1. Be₂PtCo (I4/mmm): DFT-r2SCAN unit cell volume 158.7 Å³, number of atoms in the cell 16
2. Co₄FeSiB₂ (I4/mcm): DFT-r2SCAN unit cell volume 305.6 Å³, number of atoms in the cell 32, volume per atom 9.550 Å³
3. RbYS₂O₈ (P3̄m1): DFT-r2SCAN unit cell volume (Z = 1) 206.8 Å³
4. AlZn₅Ba₄ (I4mm): DFT-r2SCAN unit cell volume 647.2 Å³, number of atoms in the cell 20, volume per atom 32.36 Å³
5. ScBiSe₃ (P2₁/m): DFT-r2SCAN unit cell volume 302.1 Å³, number of formula units Z 2, volume per atom 30.21 Å³
6. Ti₈O₅N₃F₈ (P4/mmm): DFT-PBEsol unit cell volume (24 atoms) 253.7 Å³
7. Li2PtAl (Fm-3m): DFT-r2SCAN unit cell volume (Z = 4) 208.2 Å³, volume per atom 13.01 Å³
8. Al₂CoCu (Fm3̄m): DFT-PBEsol unit cell volume 192.4 Å³, number of atoms in the cell 16